compound	space group	system	theory	formation energy per atom [eV per atom]
rhombohedral CoCdLi₂F₆	R3	-	r2SCAN+U	-2.70
monoclinic HfCu₂S₃	C2/m	-	r2SCAN	-1.02
monoclinic C₁₂H₁₄AgN₇O₃	C2/c	-	r2SCAN+rVV10	-0.06
trigonal Ni₂Cu₃Ru	P3m1	-	PBEsol	0.16
AuNb2S4	R-3m	-	r2SCAN+rVV10	-1.08
monoclinic In₃HoNd₂Te₆	C2/m	-	r2SCAN+rVV10	-1.14
monoclinic V₂ScO₆	Cm	-	r2SCAN+U	-2.81
hexagonal AuMgB₄	P6/mmm	superlattice with a 1 + 1 repeat	PET-OMat-S (machine-learned potential)	0.26